DFT results

DFT-PBEsol gives TaAsP in No. 13 (-0.8% strain applied along the [010] axis) a calculated band gap Eg of 0.00 eV.
DFT-r2SCAN gives Ba3ScZn4 in P4/mmm a volume per atom of 28.9 Å³ per atom.
DFT-r2SCAN predicts that In3Rh2NiMg3 in No. 189 has an elastic constant C11 of 165 GPa, an elastic constant C12 of 91.8 GPa, an elastic constant C13 of 69.8 GPa, an elastic constant C33 of 118 GPa and an elastic constant C44 of 42.2 GPa.
DFT-HSE06 gives WAl2Sr3O9 in No. 164 a calculated band gap Eg of 3.50 eV.
HSE06 + SOC gives holes in Rh2(SO4)3 in R-3 (remark: The holes are so heavy that they may hop rather than move in bands, which the calculation assumes) a highest power factor normalised by the relaxation time at 300 K of 4.7 ×10¹⁰ W/(m K² s), a highest power factor normalised by the relaxation time at 600 K of 5.3 ×10¹⁰ W/(m K² s) and a highest power factor normalised by the relaxation time at 900 K of 5.6 ×10¹⁰ W/(m K² s).
DFT-HSE06 predicts that In on the Sb site (In_Sb) in InMg2SbN4 in No. 31 has a transition level ε(+3/+4) measured from the VBM of 0.11 eV, a transition level ε(+3/+4) measured down from the CBM of 2.14 eV, a transition level ε(+2/+3) measured from the VBM of 0.23 eV, a transition level ε(+2/+3) measured down from the CBM of 2.01 eV, a transition level ε(+1/+2) measured from the VBM of 0.82 eV and a transition level ε(+1/+2) measured down from the CBM of 1.42 eV.
HSE06 + SOC gives holes in ZnAl2B28 in P1 a Seebeck coefficient at 600 K and a carrier concentration of 1e+18 cm⁻³ of 661 μV K⁻¹, a Seebeck coefficient at 600 K and a carrier concentration of 1e+19 cm⁻³ of 463 μV K⁻¹, a Seebeck coefficient at 600 K and a carrier concentration of 1e+20 cm⁻³ of 268 μV K⁻¹ and a Seebeck coefficient at 600 K and a carrier concentration of 1e+21 cm⁻³ of 93 μV K⁻¹.
DFT-HSE06 predicts that PdBaS2 in No. 63 has a calculated largest energy gap near the Fermi level of 1.335 eV and a calculated energy gap between occupied and unoccupied states of 1.335 eV.